Computed values

We ran BEEF-vdW on Al$_{\mathrm{Zn}}$ in Mg$_{5}$AgZn$_{2}$ intermetallic (Fmmm) (1-in-8 replacement) (remark: doubtful) and found that its substitution energy is 0.49 eV.
We ran PET-OMat-S+D3(BJ) (machine-learned potential) on Mo$_{\mathrm{Ta}}$ in half-Heusler TaCoSn (F$\bar{4}$3m) (1-in-8 replacement) and found that its substitution energy is 1.10 eV.
When Ta substituting for Nb in TiNb2Sn (P42/mmc) (1 in 16) is calculated with r2SCAN, the substitution energy is 0.25 eV.
When Hg substituting for Au (7-fold site) in Au2SnBi2 (P-1) (1 in 12) is calculated with PBEsol, the substitution energy is 0.36 eV.
When Ga$_{\mathrm{Al}}$ in In$_{2}$AlBP$_{4}$ (Amm2) (1-in-4 replacement) is calculated with r2SCAN, the substitution energy is 0.47 eV.
We ran PBEsol on Al substituting for Ni in TaNi4Cu (F-43m) (1 in 16) and found that its substitution energy is -0.45 eV.
When O$_{\mathrm{C}}$ (4-fold site) in Zr$_{2}$Al$_{2}$Si$_{2}$C$_{5}$ (R$\bar{3}$m) (1-in-15 replacement) is calculated with MS-PBEl, the substitution energy is -2.40 eV.
We ran PET-OMAD-S (machine-learned potential) on Cd$_{\mathrm{Mo}}$ (10-fold site) in MoAl$_{4}$ intermetallic (Cm) (1-in-6 replacement) and found that its substitution energy is 2.29 eV.